First-principles data

When Ta2MoOs (Fm-3m) is calculated with r²SCAN, the total spin moment is 0.00 μB/formula unit.